| Formula | Symmetry | Case | Functional | Remark | Result |
|---|---|---|---|---|---|
| yavapaiite-type SrGe(PO<sub>4</sub>)<sub>2</sub> | C2/m, #12 | n-type carriers | HSE06 + spin-orbit coupling | - | Seebeck coefficient at 600 K (doping 1e+18 per cm³) -548 μV/K; Seebeck coefficient at 600 K (doping 1e+19 per cm³) -353 μV/K; Seebeck coefficient at 600 K (doping 1e+20 per cm³) -183 μV/K; Seebeck coefficient at 600 K (doping 1e+21 per cm³) -90 μV/K |
| Ag<sub>2</sub>CuPS<sub>4</sub> | I-4, #82 | positive charge carriers (holes) | r2SCAN + spin-orbit coupling | - | Seebeck coefficient at 600 K (doping 1e+18 per cm³) 780 μV/K; Seebeck coefficient at 600 K (doping 1e+19 per cm³) 581 μV/K; Seebeck coefficient at 600 K (doping 1e+20 per cm³) 385 μV/K; Seebeck coefficient at 600 K (doping 1e+21 per cm³) 199 μV/K |
| thallium indium disulfide | R-3m, #166 | n-type carriers | HSE06 + spin-orbit coupling | - | Seebeck coefficient at 600 K (doping 1e+18 per cm³) -591 μV/K; Seebeck coefficient at 600 K (doping 1e+19 per cm³) -394 μV/K; Seebeck coefficient at 600 K (doping 1e+20 per cm³) -204 μV/K; Seebeck coefficient at 600 K (doping 1e+21 per cm³) -61 μV/K |
| hexagonal lanthanum oxysulfide | - | positive charge carriers (holes) | HSE06 + spin-orbit coupling | - | Seebeck coefficient at 600 K (doping 1e+18 per cm³) 692 μV/K; Seebeck coefficient at 600 K (doping 1e+19 per cm³) 494 μV/K; Seebeck coefficient at 600 K (doping 1e+20 per cm³) 301 μV/K; Seebeck coefficient at 600 K (doping 1e+21 per cm³) 132 μV/K |
| ZrS3 | Cmcm | electrons | HSE06 + spin-orbit coupling | - | Seebeck coefficient at 600 K (doping 1e+18 per cm³) -588 μV/K; Seebeck coefficient at 600 K (doping 1e+19 per cm³) -391 μV/K; Seebeck coefficient at 600 K (doping 1e+20 per cm³) -199 μV/K; Seebeck coefficient at 600 K (doping 1e+21 per cm³) -56 μV/K |
| AgZn<sub>2</sub>AlTe<sub>4</sub> | I-42m, #121 | n-type carriers | r2SCAN + spin-orbit coupling | - | Seebeck coefficient at 600 K (doping 1e+18 per cm³) -340 μV/K; Seebeck coefficient at 600 K (doping 1e+19 per cm³) -170 μV/K; Seebeck coefficient at 600 K (doping 1e+20 per cm³) -102 μV/K |
| CsAu<sub>2</sub>F<sub>7</sub> | C2/c, #15 | positive charge carriers (holes) | r2SCAN + spin-orbit coupling | The holes are so heavy that they may hop rather than move in bands, which the calculation assumes | Seebeck coefficient at 600 K (doping 1e+18 per cm³) 783 μV/K; Seebeck coefficient at 600 K (doping 1e+19 per cm³) 585 μV/K; Seebeck coefficient at 600 K (doping 1e+20 per cm³) 386 μV/K; Seebeck coefficient at 600 K (doping 1e+21 per cm³) 188 μV/K |
| scheelite-type strontium tungstate | - | positive charge carriers (holes) | r2SCAN + spin-orbit coupling | - | Seebeck coefficient at 600 K (doping 1e+18 per cm³) 810 μV/K; Seebeck coefficient at 600 K (doping 1e+19 per cm³) 612 μV/K; Seebeck coefficient at 600 K (doping 1e+20 per cm³) 415 μV/K; Seebeck coefficient at 600 K (doping 1e+21 per cm³) 224 μV/K |
| monoclinic bismuth oxide | - | n-type carriers | r2SCAN + spin-orbit coupling | - | Seebeck coefficient at 600 K (doping 1e+18 per cm³) -655 μV/K; Seebeck coefficient at 600 K (doping 1e+19 per cm³) -457 μV/K; Seebeck coefficient at 600 K (doping 1e+20 per cm³) -267 μV/K; Seebeck coefficient at 600 K (doping 1e+21 per cm³) -103 μV/K |
| chalcopyrite-type CuPN<sub>2</sub> | - | n-type carriers | r2SCAN + spin-orbit coupling | - | Seebeck coefficient at 600 K (doping 1e+18 per cm³) -476 μV/K; Seebeck coefficient at 600 K (doping 1e+19 per cm³) -281 μV/K; Seebeck coefficient at 600 K (doping 1e+20 per cm³) -119 μV/K |
| BaMg2FeH8 | P-3m1 | holes | r2SCAN + spin-orbit coupling | The holes are so heavy that they may hop rather than move in bands, which the calculation assumes | Seebeck coefficient at 600 K (doping 1e+18 per cm³) 835 μV/K; Seebeck coefficient at 600 K (doping 1e+19 per cm³) 637 μV/K; Seebeck coefficient at 600 K (doping 1e+20 per cm³) 438 μV/K; Seebeck coefficient at 600 K (doping 1e+21 per cm³) 238 μV/K |
| X1-LSO | - | n-type carriers | r2SCAN + spin-orbit coupling | - | Seebeck coefficient at 600 K (doping 1e+18 per cm³) -489 μV/K; Seebeck coefficient at 600 K (doping 1e+19 per cm³) -294 μV/K; Seebeck coefficient at 600 K (doping 1e+20 per cm³) -121 μV/K |
| Ba<sub>8</sub>In<sub>8</sub>O<sub>19</sub> | Cm, #8 | positive charge carriers (holes) | r2SCAN + spin-orbit coupling | The holes are so heavy that they may hop rather than move in bands, which the calculation assumes | Seebeck coefficient at 600 K (doping 1e+18 per cm³) 756 μV/K; Seebeck coefficient at 600 K (doping 1e+19 per cm³) 558 μV/K; Seebeck coefficient at 600 K (doping 1e+20 per cm³) 360 μV/K; Seebeck coefficient at 600 K (doping 1e+21 per cm³) 170 μV/K |
| Ca<sub>2</sub>CuZn<sub>2</sub>P<sub>3</sub> | P6<sub>3</sub>/mmc, #194 | n-type carriers | r2SCAN + spin-orbit coupling | The undoped crystal's own electrons and holes change the coefficient by 10 μV/K or more up to 10¹⁹ per cm³ at 600 K and up to 10²⁰ at 900 K, and the second set's often at heavier doping and lower temperature too. Those values, of which some even have their sign reversed, hang on the gap, and on giving electrons and holes the same relaxation time. r2SCAN usually makes a gap too narrow. HSE06 gives these bands a gap of 0.88 eV | Seebeck coefficient at 600 K (doping 1e+18 per cm³) -120 μV/K; Seebeck coefficient at 600 K (doping 1e+19 per cm³) -445 μV/K; Seebeck coefficient at 600 K (doping 1e+20 per cm³) -286 μV/K; Seebeck coefficient at 600 K (doping 1e+21 per cm³) -118 μV/K |
| BaCaSi | Pnma, #62 | positive charge carriers (holes) | HSE06 + spin-orbit coupling | - | Seebeck coefficient at 600 K (doping 1e+18 per cm³) 622 μV/K; Seebeck coefficient at 600 K (doping 1e+19 per cm³) 485 μV/K; Seebeck coefficient at 600 K (doping 1e+20 per cm³) 290 μV/K; Seebeck coefficient at 600 K (doping 1e+21 per cm³) 121 μV/K |
| BeZnSi<sub>2</sub>As<sub>4</sub> | I-4, #82 | positive charge carriers (holes) | r2SCAN + spin-orbit coupling | - | Seebeck coefficient at 600 K (doping 1e+18 per cm³) 582 μV/K; Seebeck coefficient at 600 K (doping 1e+19 per cm³) 386 μV/K; Seebeck coefficient at 600 K (doping 1e+20 per cm³) 206 μV/K; Seebeck coefficient at 600 K (doping 1e+21 per cm³) 83 μV/K |
| Mg<sub>3</sub>Ta<sub>2</sub>O<sub>8</sub> | C2/c, #15 | positive charge carriers (holes) | HSE06 + spin-orbit coupling | - | Seebeck coefficient at 600 K (doping 1e+18 per cm³) 804 μV/K; Seebeck coefficient at 600 K (doping 1e+19 per cm³) 605 μV/K; Seebeck coefficient at 600 K (doping 1e+20 per cm³) 407 μV/K; Seebeck coefficient at 600 K (doping 1e+21 per cm³) 214 μV/K |
| BaSn | Cmcm, #63 | n-type carriers | r2SCAN + spin-orbit coupling | The undoped crystal's own electrons and holes change the coefficient by 10 μV/K or more up to 10²¹ per cm³ at 300 K, up to 10²¹ at 600 K and up to 10²¹ at 900 K, and the second set's often at heavier doping and lower temperature too. Those values hang on the overlap, and on giving electrons and holes the same relaxation time. r2SCAN can close a real gap. HSE06 gives these bands no gap | Seebeck coefficient at 600 K (doping 1e+18 per cm³) -8 μV/K; Seebeck coefficient at 600 K (doping 1e+19 per cm³) -8 μV/K; Seebeck coefficient at 600 K (doping 1e+20 per cm³) -11 μV/K; Seebeck coefficient at 600 K (doping 1e+21 per cm³) -37 μV/K |
| MgSc<sub>2</sub>HfO<sub>6</sub> | R3, #146 | n-type carriers | HSE06 + spin-orbit coupling | - | Seebeck coefficient at 600 K (doping 1e+18 per cm³) -853 μV/K; Seebeck coefficient at 600 K (doping 1e+19 per cm³) -655 μV/K; Seebeck coefficient at 600 K (doping 1e+20 per cm³) -457 μV/K; Seebeck coefficient at 600 K (doping 1e+21 per cm³) -260 μV/K |
| SrB<sub>2</sub>S<sub>4</sub> | R-3, #148 | positive charge carriers (holes) | r2SCAN + spin-orbit coupling | - | Seebeck coefficient at 600 K (doping 1e+18 per cm³) 790 μV/K; Seebeck coefficient at 600 K (doping 1e+19 per cm³) 592 μV/K; Seebeck coefficient at 600 K (doping 1e+20 per cm³) 394 μV/K; Seebeck coefficient at 600 K (doping 1e+21 per cm³) 196 μV/K |
| Sr<sub>3</sub>Ge<sub>2</sub>N<sub>2</sub> | P2<sub>1</sub>/m, #11 | positive charge carriers (holes) | r2SCAN + spin-orbit coupling | The undoped crystal's own electrons and holes change the coefficient by 10 μV/K or more up to 10²¹ per cm³ at 300 K, up to 10²¹ at 600 K and up to 10²¹ at 900 K, and the second set's often at heavier doping and lower temperature too. Those values, of which some even have their sign reversed, hang on the overlap, and on giving electrons and holes the same relaxation time. r2SCAN can close a real gap. HSE06 gives these bands no gap | Seebeck coefficient at 600 K (doping 1e+18 per cm³) -7 μV/K; Seebeck coefficient at 600 K (doping 1e+19 per cm³) -7 μV/K; Seebeck coefficient at 600 K (doping 1e+20 per cm³) -7 μV/K; Seebeck coefficient at 600 K (doping 1e+21 per cm³) -12 μV/K |
| Rb2NaHoF6 | I4/m | holes | hybrid DFT (HSE06) | The holes are so heavy that they may hop rather than move in bands, which the calculation assumes | Seebeck coefficient at 600 K (doping 1e+18 per cm³) 890 μV/K; Seebeck coefficient at 600 K (doping 1e+19 per cm³) 692 μV/K; Seebeck coefficient at 600 K (doping 1e+20 per cm³) 493 μV/K; Seebeck coefficient at 600 K (doping 1e+21 per cm³) 295 μV/K |
| Ba<sub>5</sub>SrS<sub>6</sub> | C2/m, #12 | n-type carriers | HSE06 + spin-orbit coupling | - | Seebeck coefficient at 600 K (doping 1e+18 per cm³) -590 μV/K; Seebeck coefficient at 600 K (doping 1e+19 per cm³) -392 μV/K; Seebeck coefficient at 600 K (doping 1e+20 per cm³) -202 μV/K; Seebeck coefficient at 600 K (doping 1e+21 per cm³) -58 μV/K |
| Ca4Bi2O9 | P-3c1 | holes | r2SCAN + spin-orbit coupling | - | Seebeck coefficient at 600 K (doping 1e+18 per cm³) 790 μV/K; Seebeck coefficient at 600 K (doping 1e+19 per cm³) 592 μV/K; Seebeck coefficient at 600 K (doping 1e+20 per cm³) 394 μV/K; Seebeck coefficient at 600 K (doping 1e+21 per cm³) 200 μV/K |
| Sr2RuH6 | Fm-3m | electrons | HSE06 + spin-orbit coupling | - | Seebeck coefficient at 600 K (doping 1e+18 per cm³) -648 μV/K; Seebeck coefficient at 600 K (doping 1e+19 per cm³) -450 μV/K; Seebeck coefficient at 600 K (doping 1e+20 per cm³) -257 μV/K; Seebeck coefficient at 600 K (doping 1e+21 per cm³) -98 μV/K |
| HfSnO<sub>3</sub> | R-3, #148 | n-type carriers | r2SCAN + spin-orbit coupling | - | Seebeck coefficient at 600 K (doping 1e+18 per cm³) -735 μV/K; Seebeck coefficient at 600 K (doping 1e+19 per cm³) -536 μV/K; Seebeck coefficient at 600 K (doping 1e+20 per cm³) -338 μV/K; Seebeck coefficient at 600 K (doping 1e+21 per cm³) -140 μV/K |
| Hg<sub>3</sub>BeTe<sub>4</sub> | P-43m, #215 | n-type carriers | HSE06 + spin-orbit coupling | - | Seebeck coefficient at 600 K (doping 1e+18 per cm³) -242 μV/K; Seebeck coefficient at 600 K (doping 1e+19 per cm³) -96 μV/K |
| BaCdAsF | P4/nmm, #129 | n-type carriers | HSE06 + spin-orbit coupling | - | Seebeck coefficient at 600 K (doping 1e+18 per cm³) -458 μV/K; Seebeck coefficient at 600 K (doping 1e+19 per cm³) -265 μV/K; Seebeck coefficient at 600 K (doping 1e+20 per cm³) -108 μV/K |
| scheelite calcium tungstate | - | positive charge carriers (holes) | HSE06 + spin-orbit coupling | - | Seebeck coefficient at 600 K (doping 1e+18 per cm³) 808 μV/K; Seebeck coefficient at 600 K (doping 1e+19 per cm³) 610 μV/K; Seebeck coefficient at 600 K (doping 1e+20 per cm³) 412 μV/K; Seebeck coefficient at 600 K (doping 1e+21 per cm³) 222 μV/K |
| Cs<sub>2</sub>PtC<sub>2</sub> | P-3m1, #164 | n-type carriers | r2SCAN + spin-orbit coupling | The undoped crystal's own electrons and holes change the coefficient by 10 μV/K or more up to 10¹⁸ per cm³ at 900 K, and the second set's often at heavier doping and lower temperature too. Those values hang on the gap, and on giving electrons and holes the same relaxation time. r2SCAN usually makes a gap too narrow. HSE06 gives these bands a gap of 1.53 eV | Seebeck coefficient at 600 K (doping 1e+18 per cm³) -542 μV/K; Seebeck coefficient at 600 K (doping 1e+19 per cm³) -348 μV/K; Seebeck coefficient at 600 K (doping 1e+20 per cm³) -188 μV/K; Seebeck coefficient at 600 K (doping 1e+21 per cm³) -90 μV/K |
| zinc indium telluride | P-42m, #111 | positive charge carriers (holes) | HSE06 + spin-orbit coupling | - | Seebeck coefficient at 600 K (doping 1e+18 per cm³) 532 μV/K; Seebeck coefficient at 600 K (doping 1e+19 per cm³) 342 μV/K; Seebeck coefficient at 600 K (doping 1e+20 per cm³) 188 μV/K; Seebeck coefficient at 600 K (doping 1e+21 per cm³) 78 μV/K |
| SiAsTe3 | R-3 | electrons | HSE06 + spin-orbit coupling | - | Seebeck coefficient at 600 K (doping 1e+18 per cm³) -491 μV/K; Seebeck coefficient at 600 K (doping 1e+19 per cm³) -311 μV/K; Seebeck coefficient at 600 K (doping 1e+20 per cm³) -175 μV/K; Seebeck coefficient at 600 K (doping 1e+21 per cm³) -67 μV/K |